First-principles data

- Ta-Nb-Ru compound Ta6NbRu (#139): DFT-r2SCAN orbital-resolved DOS at E_F for Ta 5d (eV⁻¹ per Ta atom) 0.71, orbital-resolved DOS at E_F for Nb 4d (eV⁻¹ per Nb atom) 1.13, orbital-resolved DOS at E_F for Ru 4d (eV⁻¹ per Ru atom) 0.35
- LiBaPu2N4 (Cmcm): DFT-r2SCAN orbital-resolved DOS at E_F for Ba 5d (eV⁻¹ per Ba atom) 0.044, orbital-resolved DOS at E_F for Pu 6d (eV⁻¹ per Pu atom) 0.052, orbital-resolved DOS at E_F for Pu 5f (eV⁻¹ per Pu atom) 0.50, orbital-resolved DOS at E_F for N 2p (eV⁻¹ per N atom) 0.068
- manganese platinum germanide MnPt6Ge (#123): DFT-r2SCAN orbital-resolved DOS at E_F for Mn 3d (eV⁻¹ per Mn atom) 0.13, orbital-resolved DOS at E_F for Pt 5d (eV⁻¹ per Pt atom) 0.78, orbital-resolved DOS at E_F for Ge 4s (eV⁻¹ per Ge atom) 0.042, orbital-resolved DOS at E_F for Ge 4p (eV⁻¹ per Ge atom) 0.12
- AgCuIrO4 (Imma): r2SCAN+U orbital-resolved DOS at E_F for Ag 4d (eV⁻¹ per Ag atom) 0.17, orbital-resolved DOS at E_F for Cu 3d (eV⁻¹ per Cu atom) 0.040, orbital-resolved DOS at E_F for Ir 5d (eV⁻¹ per Ir atom) 1.18, orbital-resolved DOS at E_F for O 2p (eV⁻¹ per O atom) 0.22